DFT results

DFT (r2SCAN) gives V2Ni3Rh3 (Pmmm) a mean atomic volume of 12.3 Å^3/atom.
DFT (r2SCAN) gives the neutral Va_{V} defect in VOF (P41212) (24-atom cell, μi = μi(pure element)) a formation energy E_f of 4.10 eV.
a dielectric-dependent hybrid + spin-orbit coupling gives the SrZr0.75Hf0.25O3/SrZrO3 heterojunction on a (001) SrZrO3 substrate (remark: this method failed a lab check: barrier for electrons) a CBO (SrZrO3 − SrZr0.75Hf0.25O3) of -0.099 eV.
r2SCAN+rVV10 gives amorphous Si57Ca24Ba19 oxide (remark: a learned potential made the glass; this method failed its lab check; its conductivities tend to be low) an Allen-Feldman thermal conductivity at 100 K of 0.363 W/mK, an Allen-Feldman thermal conductivity at 150 K of 0.474 W/mK, an Allen-Feldman thermal conductivity at 200 K of 0.546 W/mK, an Allen-Feldman thermal conductivity at 250 K of 0.597 W/mK, an Allen-Feldman thermal conductivity at 400 K of 0.684 W/mK and an Allen-Feldman thermal conductivity at 500 K of 0.715 W/mK.
r2SCAN+rVV10 predicts that Cu2CdIn2Se5 (Cm) has an average on-site force constant of Cu of 62 N/m, an average on-site force constant of Cd of 90 N/m, an average on-site force constant of In of 134 N/m and an average on-site force constant of Se of 128 N/m.
r2SCAN+rVV10 shifted to the HSE06 gap gives NaPbCl3 (Cmcm) an index of refraction for a-polarized light (589 nm) of 1.98, a real part of the refractive index for E ∥ b at 589 nm of 2.00 and a refractive index nc at 589 nm of 1.97.
DFT (PBEsol) gives Mg3PtAl3Si2 (P-62m) a C33 of 148.6 GPa, a C44 of 49.04 GPa, a Voigt-Reuss-Hill Poisson ratio ν_VRH of 0.273, a polycrystalline P-wave velocity of 5.995 km/s, a polycrystalline transverse sound velocity of 3.352 km/s and a Debye temperature from elastic constants of 431.4 K.
MACE-MPA-0 (machine-learned potential) gives In7P3As3Sb (Imm2) (+2.25% shear strain between [100] and [001]) an E_strain of 1.435 meV per atom and a τ of 0.702 GPa.
DFT (r2SCAN) predicts that CaBiTaO6 (P-31c) has an energy above the convex hull of 100 meV per atom, an E_coh per atom of 5.57 eV/atom, a calculated density of 6.89 g cm⁻³ and a formation energy per atom including spin-orbit coupling of -2.258 eV/atom.
hybrid DFT (HSE06) predicts that Mo2MnS2Se4 (P3m1) (remark: not the ground state) has a near-Fermi-level density of states (DOS, window half-width ≈ 0.2 eV) of 0.072 states/eV per atom, a spin polarisation near the Fermi level of 96.17 % and a maximum site-projected spin moment of 3.713 Bohr magnetons.
PBE0 gives NaCu2VS4 (P-42m) a calculated band-gap energy of 2.76 eV.
DFT (r2SCAN) predicts that Zr2SnC MAX phase has a bare plasma frequency ωpl of 4.81 eV, a √⟨v_F²⟩ of 6.47 ×10⁵ m/s, a figure of merit ρ0λ of 15.0 ×10⁻¹⁶ Ω m², a lowest free-carrier plasma energy of 3.33 eV, a highest plasma frequency ωp in any direction of 5.40 eV and a best-axis ρλ of 12.4 ×10⁻¹⁶ Ω m².
DFT (r2SCAN) gives La2PdAl4Ge2 (I4/mmm) a bare plasma frequency ωpl of 3.64 eV, a √⟨v_F²⟩ of 4.92 ×10⁵ m/s, a figure of merit ρ0λ of 19.1 ×10⁻¹⁶ Ω m², a lowest free-carrier plasma energy of 1.95 eV, a highest plasma frequency ωp in any direction of 4.24 eV and a best-axis ρλ of 14.3 ×10⁻¹⁶ Ω m².
r2SCAN+rVV10 gives the (100) surface of Sr(XeF2)3(PF6)2 (C2/m) (ending in 2 F (out of 3 F) over 2 Xe and F, from the bulk band edges) an E_vac − E_CBM of 5.33 eV.
vdW-DF2 gives WAlO4 (Cmmm) (under uniaxial strain of -4.5% in the [001] direction) a wavenumber of the lowest-lying optical phonon at the Brillouin zone centre (negative if imaginary) of 147.9 1/cm.
DFT (r2SCAN) predicts that Sr2BiCu3O6 (P4/mmm) has a bulk modulus B0 of 117 GPa.